Calculated properties

formula & space group & theory & result \\
\hline
Y3InAlN5 & Cm & DFT (PBEsol) & unit-cell volume 261.7 Å³; number of atoms in the cell 20 \\
BN2 & Pa-3 & r2SCAN meta-GGA & unit-cell volume (Z = 4) 70.56 Å³ \\